Computed values

When Ti2V4MoWC4 (Cm, #8) is calculated with r²SCAN, the average nearest-neighbor distance at the 12-coordinate C site is 2.509 Å.